Q: What does r²SCAN give for tetragonal BaSm2PdO5 [P4/mbm] (calculated at 600 K)?
A: The phonon thermal conductivity in the a direction inside one 100 nm grain is 1.6 W/m·K, the κ_L along b in a single 100 nm grain is 1.6 W/m·K and the lattice thermal conductivity κ_L of an individual 100 nm crystallite along the c axis is 1.9 W/m·K.

Q: What does r2SCAN+U give for orthorhombic manganese aluminum oxide [Imma] (calculated at 600 K)?
A: The phonon thermal conductivity in the a direction inside one 100 nm grain is 5.3 W/m·K, the κ_L along b in a single 100 nm grain is 5.4 W/m·K and the lattice thermal conductivity κ_L of an individual 100 nm crystallite along the c axis is 5.2 W/m·K.

Q: What does r²SCAN give for NaPr2OsO6 [P21/c] (at 300 K)?
A: The phonon thermal conductivity in the a direction inside one 100 nm grain is 2.6 W/m·K, the κ_L along b in a single 100 nm grain is 2.6 W/m·K and the lattice thermal conductivity κ_L of an individual 100 nm crystallite along the c axis is 2.3 W/m·K.

Q: What does r²SCAN give for orthorhombic hafnium dioxide [Pbca] (calculated at 300 K)?
A: The phonon thermal conductivity in the a direction inside one 100 nm grain is 8.0 W/m·K, the κ_L along b in a single 100 nm grain is 7.7 W/m·K and the lattice thermal conductivity κ_L of an individual 100 nm crystallite along the c axis is 5.9 W/m·K.